PBEsol gives intermetallic V₂Pd (space group P4/nmm, No. 129) a cell volume V of 81.06 Å³ and a number of atoms in the cell of 6.